{"formula": "MgIn8Sn2", "sg": "P4/mmm", "xc": "r²SCAN", "reflectance (λ = 450 nm) [%]": 88, "reflectance (λ = 550 nm) [%]": 87, "reflectance (λ = 633 nm) [%]": 86, "reflectance (λ = 650 nm) [%]": 87}
{"formula": "P-3m1 Mg3Sb2(10-11) on Pnma BiF3(101)", "xc": "r²SCAN+rVV10", "ideal work of separation [J/m²]": 0.85, "d_min (film–substrate) [Å]": 1.90, "potential step due to the interface dipole [eV]": -0.27}
{"formula": "Al4Mo2O9", "sg": "P-3c1", "xc": "HSE", "volume [Å³ per atom]": 9}
{"formula": "Pm3̄m ScPt₃(111)/P6₃/mmc BN(0001) stack", "xc": "r²SCAN+rVV10", "remark": "this method failed a lab check: work of separation", "ideal work of separation [J/m²]": 0.55}
{"formula": "amorphous Si71Al29 oxide", "xc": "a learned potential", "density [g/cm^3]": 2.320, "atomic density [atoms/nm³]": 69.454, "coordination number averaged over all cations": 4.041}
{"formula": "CoAg₆Al", "sg": "P4/mmm", "case": "+2.25% (001) biaxial strain, out-of-plane dimension fixed", "xc": "EAM (force field)", "strain energy Es [meV atom⁻¹]": 11.11, "⟨σ∥⟩ (tension positive) [GPa]": 4.556}
{"formula": "Tb2GeB2O8", "sg": "Pbcn", "xc": "r²SCAN shifted to the HSE06 gap", "remark": "4f levels left out", "optical absorption edge at 1 μm⁻¹ (direct transitions only) [eV]": 7.05, "calculated onset energy in excess of the band gap Eg [eV]": 0.32, "optical absorption edge at 10 μm⁻¹ (direct transitions only) [eV]": 7.63, "α_direct at λ = 589 nm [per μm]": 0.00, "limiting efficiency of a 0.5-micrometre-thick solar cell based on the direct absorption spectrum [%]": 0.0}
{"formula": "Zn₈TeSe₇", "sg": "F4̄3m", "case": "mobile electrons", "xc": "PBEsol on HSE06 bands", "highest phonon energy ħω_max [meV]": 30}
{"formula": "CaAlSiH", "sg": "P3m1", "case": "for T = 600 K", "xc": "r²SCAN", "phonon thermal conductivity [W/m·K]": 3.7, "isotope-pure lattice thermal conductivity (LTC) [W/m·K]": 3.8, "phonon thermal conductivity for a grain size of 100 nm [W/m·K]": 3.3, "phonon thermal diffusivity [mm²/s]": 1.8, "isochoric heat capacity per unit volume [MJ/(m³ K)]": 2.11}
{"formula": "CdI2-type SiS₂", "case": "biaxially strained by +3% in the (0001) plane", "xc": "DFT-LDA", "lowest optical phonon frequency at Γ (imaginary shown as negative) [cm⁻¹]": 233.5}
{"formula": "TlHSO4", "sg": "P21/m", "xc": "r²SCAN", "formation enthalpy [eV/atom]": -1.3}
{"formula": "BaNi₂S₄", "sg": "P2₁/m", "case": "holes", "xc": "r²SCAN + spin-orbit coupling", "remark": "The undoped crystal's own electrons and holes change the coefficient by 10 μV/K or more up to 10¹⁸ per cm³ at 600 K and up to 10²⁰ at 900 K, and the second set's often at heavier doping and lower temperature too. Those values, of which some even have their sign reversed, hang on the gap, and on giving electrons and holes the same relaxation time. r2SCAN usually makes a gap too narrow. HSE06 gives these bands a gap of 1.95 eV", "Seebeck coefficient α for a doping density of 1e+18/cm³ at 900 K [uV/K]": -291, "Seebeck coefficient α for a doping density of 1e+19/cm³ at 900 K [uV/K]": 36, "Seebeck coefficient α for a doping density of 1e+20/cm³ at 900 K [uV/K]": 376, "Seebeck coefficient α for a doping density of 1e+21/cm³ at 900 K [uV/K]": 197}
{"formula": "Cu(111) on TiO2-ended BaTiO3(001) (cubic perovskite structure)", "xc": "r²SCAN+rVV10", "equilibrium interface separation deq [Å]": 2.19}
{"formula": "C₆H₁₁AlCl₂O", "sg": "P1̄", "xc": "r²SCAN+rVV10", "energy above the convex hull [meV atom⁻¹]": 59, "crystal binding energy relative to isolated atoms [eV/atom]": 4.41, "density [g/cm^3]": 1.54}
{"formula": "NbFe2Pd9", "sg": "P4/mmm", "xc": "r²SCAN", "remark": "metallic, and in good metals electrons carry most of the heat", "K/G": 2.38, "P-wave velocity VP [km s⁻¹]": 5.23, "sound velocity vT (shear mode) [km s⁻¹]": 2.72, "average elastic wave velocity vm [km s⁻¹]": 3.04, "Debye temperature [K]": 369, "minimum lattice thermal conductivity [W/m·K]": 0.99}
{"formula": "Nb₃Si₂", "sg": "P4/mbm", "case": "dilute B replacing Si", "xc": "r²SCAN", "remark": "with a chemical potential of -0.3 eV for the replaced atom", "heat of solution with respect to the pure elemental solute [eV]": 0.13}
{"formula": "Ti₆ZnSi", "sg": "P6̄m2", "xc": "PET-OMat-S (machine-learned potential)", "lowest optical phonon frequency at Γ (imaginary shown as negative) [cm⁻¹]": 100.7}
{"formula": "MgZnCdSeTe₂", "sg": "C2", "xc": "r²SCAN", "formation enthalpy [eV/atom]": -0.8}
{"formula": "TiWAs₂", "sg": "Imm2", "xc": "r²SCAN", "volume [Å³ per atom]": 16}
{"formula": "Ce(001) on LaScO3(100) (orthorhombic perovskite structure)", "xc": "r²SCAN+rVV10", "equilibrium interface separation deq [Å]": 1.71}
{"formula": "CaNbO₄", "sg": "P1̄", "xc": "r²SCAN", "energy above the convex hull [meV atom⁻¹]": 67, "crystal binding energy relative to isolated atoms [eV/atom]": 6.18, "density [g/cm^3]": 3.86}
{"formula": "Pnnm Pd₂B(010)/Fm3̄m CoSi₂(111) stack", "xc": "r²SCAN+rVV10", "ideal work of separation [J/m²]": 2.65, "d_min (film–substrate) [Å]": 2.18, "ΔΦ (Pd₂B relative to CoSi₂) [eV]": -0.60}
{"formula": "YMg₃₀CoO₃₂", "sg": "P4/mmm", "xc": "HSE", "max. abs. magnetic moment per Co atom (within atomic spheres) [Bohr magnetons]": 1.87}
{"formula": "Ca5MgTe6", "sg": "C2/m", "case": "at 300 K", "xc": "r²SCAN+rVV10", "wavenumber below which vibrational modes carry 50% of the heat current [cm⁻¹]": 38, "wavenumber below which vibrational modes carry 90% of the heat current [cm⁻¹]": 91}
{"formula": "Lu₂AsTe", "sg": "P3m1", "xc": "GGA-PBEsol", "formation enthalpy [eV/atom]": -1.4}
{"formula": "V3In", "sg": "Pm-3n", "case": "at 6 GPa", "xc": "MACE-MPA-0 (machine-learned potential)", "lowest optical phonon frequency at Γ (imaginary shown as negative) [cm⁻¹]": 65.64}
{"formula": "stannite Cu₂ZnSiS₄", "sg": "I4̄2m", "xc": "r²SCAN", "strongest infrared line wavenumber [cm⁻¹]": 476, "integrated IR intensity (strongest peak) [km/mol]": 1078, "sum of IR intensities [km/mol]": 2255, "highest infrared-active longitudinal optical mode frequency [cm⁻¹]": 528}
{"formula": "BeSnAsP", "sg": "I2₁2₁2₁", "case": "Li replacing Be", "xc": "HSE", "acceptor level (0/1-) above Ev [eV]": 0.03, "acceptor level (0/1-) below Ec [eV]": 1.35}
{"formula": "Hf₃TaO", "sg": "Pm3̄m", "xc": "HSE", "density of states within about 0.2 eV of the Fermi energy [states/eV per atom]": 0.342}
{"formula": "Se₂S", "sg": "P1", "xc": "r²SCAN+rVV10", "volume [Å³ per atom]": 29}
{"formula": "CeSeCl", "sg": "P2₁/c", "xc": "r²SCAN+rVV10", "average electron effective mass [m_e]": 29.00}
{"formula": "RbK₂UTe₄", "sg": "P2/m", "xc": "r²SCAN+rVV10", "energy above the convex hull [meV atom⁻¹]": 82, "crystal binding energy relative to isolated atoms [eV/atom]": 3.43, "density [g/cm^3]": 4.77, "formation energy per atom including spin-orbit coupling [eV/atom]": -1.111}